Computed values

According to r2SCAN+rVV10 shifted to the HSE06 gap, Eu$_{2}$H$_{2}$IBr (space group P4mm) has a zero-frequency electronic refractive index of 2.13, a clamped-ion dielectric permittivity ε(∞) of 4.55, a refractive index at a wavelength of 589 nm of 2.27, a birefringence in the long-wavelength limit of 0.024, a birefringence Δn at 589 nm of 0.039 and a threshold energy for direct absorption of 1 per micrometer of 2.58 eV.

At the r2SCAN shifted to the HSE06 gap level, LaGaO3 (space group I4/mcm) shows a zero-frequency electronic refractive index of 2.08, a clamped-ion dielectric permittivity ε(∞) of 4.33, a refractive index at a wavelength of 589 nm of 2.12, a birefringence in the long-wavelength limit of 0.050, a birefringence Δn at 589 nm of 0.053 and an Abbe value of 40.

According to r2SCAN shifted to the HSE06 gap, Na$_{2}$NpO$_{2}$Cl$_{4}$ (space group C2/m) has a zero-frequency electronic refractive index of 1.70, a clamped-ion dielectric permittivity ε(∞) of 2.89, a refractive index at a wavelength of 589 nm of 1.73, a birefringence in the long-wavelength limit of 0.040, a birefringence Δn at 589 nm of 0.051 and an Abbe value of 32.

According to r2SCAN shifted to the HSE06 gap, CsNS$_{2}$O$_{4}$F$_{2}$ (space group P2$_{1}$/c) has a zero-frequency electronic refractive index of 1.53, a clamped-ion dielectric permittivity ε(∞) of 2.34, a refractive index at a wavelength of 589 nm of 1.54, a birefringence in the long-wavelength limit of 0.022, a birefringence Δn at 589 nm of 0.022 and an Abbe value of 72.

At the r2SCAN shifted to the HSE06 gap level, ZnReF6 (space group R-3) shows a zero-frequency electronic refractive index of 1.58, a clamped-ion dielectric permittivity ε(∞) of 2.51, a refractive index at a wavelength of 589 nm of 1.60, a birefringence in the long-wavelength limit of 0.009, a birefringence Δn at 589 nm of 0.010 and an Abbe value of 58.

According to r2SCAN shifted to the HSE06 gap, Rb2CuAuO4 (space group Amm2) has a zero-frequency electronic refractive index of 1.86, a clamped-ion dielectric permittivity ε(∞) of 3.45, a refractive index at a wavelength of 589 nm of 1.93, a birefringence in the long-wavelength limit of 0.505, a birefringence Δn at 589 nm of 0.593 and a threshold energy for direct absorption of 1 per micrometer of 3.08 eV.

According to r2SCAN+rVV10 shifted to the HSE06 gap, C$_{6}$H$_{10}$N$_{18}$O$_{2}$ (space group P$\bar{1}$) has a zero-frequency electronic refractive index of 1.78, a clamped-ion dielectric permittivity ε(∞) of 3.17, a refractive index at a wavelength of 589 nm of 1.83, a birefringence in the long-wavelength limit of 0.443, a birefringence Δn at 589 nm of 0.510 and an Abbe value of 20.

According to r2SCAN shifted to the HSE06 gap, Sr$_{2}$BiV$_{3}$O$_{11}$ (space group P$\bar{1}$) has a zero-frequency electronic refractive index of 2.07, a clamped-ion dielectric permittivity ε(∞) of 4.27, a refractive index at a wavelength of 589 nm of 2.13, a birefringence in the long-wavelength limit of 0.080, a birefringence Δn at 589 nm of 0.090 and an Abbe value of 23.

According to r2SCAN shifted to the HSE06 gap, CsRbTiF$_{6}$ (space group P312) has a zero-frequency electronic refractive index of 1.43, a clamped-ion dielectric permittivity ε(∞) of 2.04, a refractive index at a wavelength of 589 nm of 1.44, a birefringence in the long-wavelength limit of 0.011, a birefringence Δn at 589 nm of 0.011 and an Abbe value of 59.

According to r2SCAN+U+rVV10 shifted to the HSE06 gap, RbInCrBr$_{6}$ (space group P312) has a zero-frequency electronic refractive index of 2.02, a clamped-ion dielectric permittivity ε(∞) of 4.08, a refractive index at a wavelength of 589 nm of 2.24, a birefringence in the long-wavelength limit of 0.135, a birefringence Δn at 589 nm of 0.418 and a threshold energy for direct absorption of 1 per micrometer of 0.94 eV.

At the r2SCAN+U+rVV10 shifted to the HSE06 gap level, TlFeO₂Br₂ (space group #25) shows a zero-frequency electronic refractive index of 2.28, a clamped-ion dielectric permittivity ε(∞) of 5.19, a refractive index at a wavelength of 589 nm of 2.48, a birefringence in the long-wavelength limit of 0.172, a birefringence Δn at 589 nm of 0.200 and a threshold energy for direct absorption of 1 per micrometer of 2.75 eV.

At the r2SCAN shifted to the HSE06 gap+SOC level, K$_{8}$Bi$_{2}$Te (space group Immm) shows a zero-frequency electronic refractive index of 2.64, a clamped-ion dielectric permittivity ε(∞) of 6.96, a refractive index at a wavelength of 589 nm of 2.74, a birefringence in the long-wavelength limit of 0.024, a birefringence Δn at 589 nm of 0.301 and a threshold energy for direct absorption of 1 per micrometer of 0.66 eV.